Simulation summary

Al₅IrPt₄ (P4/mmm, #123) was studied in PET-OMat-S (machine-learned potential) (remark: without LO-TO splitting), where its highest-frequency Γ mode without LO–TO splitting equals 366 cm-1. AsSe₂Y₃ (P-3m1, #164) was studied in r2SCAN, where its band center ε_4p − EF of occupied Se states equals -5.21 eV. Within r2SCAN with spin–orbit coupling, mobile electrons in monoclinic ErLiO₂ is found to have a peak thermoelectric power factor per relaxation time at room temperature of 2.9 ×10¹⁰ W/(m K² s), a peak thermoelectric power factor per relaxation time at 600 K of 7.9 ×10¹⁰ W/(m K² s) and a peak thermoelectric power factor per relaxation time at 900 K of 14 ×10¹⁰ W/(m K² s). Oxygen-site fluorine in antiferrodistortive O₃SrTi (Wyck. 8h, x/a = 0.23, y/b = 0.73, z/c = 0) was studied in HSE06 (remark: further charges may be stable; By its imaginary polar vibration the perfect crystal would distort at 0 K, and these numbers are for the undistorted form), where its (+1/0) level relative to the valence band maximum equals 3.39 eV and its (+1/0) level's depth below the conduction band minimum equals 0.00 eV. Cu₇O₁₆Y₄ (P-1, #2) was studied in r2SCAN, where its C44 equals 75.2 GPa, its C55 equals 77.6 GPa, its C66 equals 80.9 GPa, its C14 equals -12.4 GPa, its C15 equals -2.9 GPa and its C16 equals 47.2 GPa. cubic perovskite BaO₃Zr was studied in r2SCAN, where its highest LO frequency of the IR-active modes equals 691 cm-1. Within r2SCAN, Mg₂S₂SeTe₂Zn₃ (Cm, #8) is found to have a calculated density of 4.268 g/cm3, a nearest-neighbor distance averaged over all atoms of 2.446 Å, an a of 13.77 Å, a cell parameter along the b axis of 4.139 Å, a lattice parameter c of 10.08 Å and an angle β between the conventional lattice vectors a and c of 119.4 deg. As₄BaCu₂ (Fddd, #70) was studied in r2SCAN, where its barium 5d density of states at the Fermi energy per eV per barium atom equals 0.16, its copper 3d density of states at the Fermi energy per eV per copper atom equals 0.11, its arsenic 4s density of states at the Fermi energy per eV per arsenic atom equals 0.028 and its arsenic 4p density of states at the Fermi energy per eV per arsenic atom equals 0.27. As₃Ga₃InN (Pm, #6) (+2% isotropic strain within the (010) plane) was studied in r2SCAN, where its N(E) within ~0.2 eV of EF equals 0.045 states/eV per atom, its E(ε) − E(0) equals 9.070 meV atom⁻¹ and its mean biaxial stress (tension positive) equals 3.401 GPa. Within r2SCAN+U, xanthiosite (As₂Ni₃O₈) is found to have a n(Ni 3d) per atom summed over filled states of 8.2, a barycentre of the filled part of the Ni 3d band referenced to the valence band edge Ev of -2.37 eV, a n(As 4s) per atom summed over filled states of 0.6, a barycentre of the filled part of the As 4s band referenced to the valence band edge Ev of -9.09 eV, a n(As 4p) per atom summed over filled states of 1.2 and a barycentre of the filled part of the As 4p band referenced to the valence band edge Ev of -5.28 eV. C₅H₈N₂O₅ (P-1, #2) was studied in r2SCAN+rVV10, where its H–O nearest-neighbor distance equals 1.00 Å, its H–N nearest-neighbor distance equals 1.01 Å, its C–H nearest-neighbor distance equals 1.09 Å and its C–O nearest-neighbor distance equals 1.22 Å. The Al_Ni–Ni_Al double antisite in AlHfNi (P-62m, #189) (charge: 0) was studied in r2SCAN, where its E_f (close antisite pair) equals 1.50 eV. Cl₈Co₂KRb (P-1, #2) was studied in HSE06, where its largest sphere-integrated Co moment magnitude equals 2.93 Bohr magnetons and its largest sphere-integrated Cl moment magnitude equals 0.17 Bohr magnetons. O₅RaZr₂ (C2/m, #12) was studied in HSE06, where its calculated minimum direct band gap equals 4.93 eV and its calculated electronic band gap Eg with SOC included equals 4.58 eV. Within r2SCAN, Sc2CoPt9 (P4/mmm) is found to have a N(EF) with SOC of 0.73 per eV per atom and a cohesive energy with SOC of 5.66 eV atom⁻¹. As₂Hg₄O₇ (Pnma, #62) was studied in r2SCAN, where its effective mass of electrons equals 0.31 mₑ. Within r2SCAN+U, the BaMnO₇P₂ (011) surface (P2₁/c, #14) (Ba-terminated, with O, Mn and O beneath) is found to have a surface energy of 0.73 J m⁻². corundum-type O₃V₂ (R-3c, #167) (+0.5% isotropic strain within the (11-20) plane) was studied in PBEsol (remark: doubtful), where its reflectance at 589 nm equals 51.44 %, its index of refraction n for 589 nm light equals 2.223, its Im(ñ) at 589 nm equals 2.815, its index of refraction n for 193 nm light equals 2.374 and its Im(ñ) at 193 nm equals 1.122. Within r2SCAN, Al₄N₅Y (Cmmm, #65) is found to have a calculated minimum direct band gap of 1.19 eV. The 2p core orbital of iron in Fe₂Si₂Zr (I4/mmm, #139) (reference: LaFePO, in space group 129) was studied in r2SCAN, where its binding energy EB (EF = 0) equals 707.31 eV, its core-level ΔEb equals 0.51 eV, its initial-state core-level shift equals 0.64 eV and its final-state contribution to the CLS equals -0.13 eV. La3Ni2Zn4 (C2/m) was studied in r2SCAN, where its atomic volume equals 21.4 Å³/atom. Within r2SCAN, AlCo₂Fe (Fm-3m, #225) is found to have a G of 120 GPa and a Young's modulus E of 302 GPa. Within phonons at Γ and the response to a field (r2SCAN+rVV10), AlRb₆Sb₃ (P2₁/m, #11) (temperature: 300, carriers: electrons, doping: 19) is found to have a static dielectric constant εs (AMSET input) of 10.9 and an effective polar optical phonon energy of 12 meV. Within PBEsol, Al₂MnTi (P4/mmm, #123) is found to have a minority-spin electron-phonon coupling constant λ of 0.35 and a λtr (minority spin) of 0.37. Within DD-RSH-CAM, an oxygen vacancy in Ba₂OTe (P4/nmm, #129) (remark: further charges may be stable) is found to have a (+2/+1) level relative to the valence band maximum of 2.07 eV and a (+2/+1) level's depth below the conduction band minimum of 1.14 eV. Within r2SCAN+rVV10 with HSE06 band edges, a CaZnF₄(001) (I4₁/a)/Si(110) (Fd-3m) junction, coincidence cell 3 is found to have a band offset VBM(film) − VBM(substrate) of -4.63 eV and a band offset CBM(film) − CBM(substrate) of 2.08 eV. Within r2SCAN shifted to the HSE06 gap, Cm₆WO₁₂ (R-3, #148) is found to have a long-wavelength refractive index of 2.17, a high-frequency dielectric constant of 4.72, an index of refraction n for 589 nm light of 2.24, an optical birefringence (λ → ∞) of 0.033, a Δn(589 nm) of 0.032 and a Vd of 23. Ba₂HfS₂Te₂ (I4/mmm, #139) was studied in HSE06 with spin–orbit coupling, where its intrinsic electrical conductivity divided by the relaxation time at room temperature equals 3.9e-05 ×10¹⁸ per Ω m s, its intrinsic electrical conductivity divided by the relaxation time at 600 K equals 0.022 ×10¹⁸ per Ω m s and its intrinsic electrical conductivity divided by the relaxation time at 900 K equals 0.23 ×10¹⁸ per Ω m s. LaNi3Rh2 (Cmmm) was studied in r2SCAN, where its bare plasma frequency ωpl equals 4.20 eV, its Fermi velocity vF (rms) equals 3.19 ×10⁵ m/s, its ρλ equals 9.78 ×10⁻¹⁶ Ω m², its min. plasma freq. equals 4.02 eV, its maximum plasma energy ħω_p equals 4.33 eV and its electrical resistivity times electron mean free path (ρ·λ) for transport along the best axis equals 8.70 ×10⁻¹⁶ Ω m². Within r2SCAN, Au₂CaO₁₆S₄ (C2/m, #12) (temperature: 300 K) is found to have an a-axis lattice thermal conductivity of a single 100 nm grain of 1.0 W/(m K), a phonon thermal conductivity in the b direction inside one 100 nm grain of 3.8 W/(m K) and a lattice thermal conductivity along the c axis within a single 100 nm grain of 1.2 W/(m K). Cu2Sb2Se5 (C2/m) was studied in r2SCAN+rVV10, where its absorptive part of the interband relative permittivity at 0.5 eV equals 26, its absorptive part of the interband relative permittivity at 0.75 eV equals 14, its absorptive part of the interband relative permittivity at 1 eV equals 8.0, its absorptive part of the interband relative permittivity at 1.25 eV equals 8.8, its absorptive part of the interband relative permittivity at 1.5 eV equals 6.6 and its absorptive part of the interband relative permittivity at 2 eV equals 8.6. AgBi₅S₈ (F-43m, #216) was studied in r2SCAN (remark: signs depend on the cell's orientation), where its SHG tensor component d14 equals 34.2 pm/V.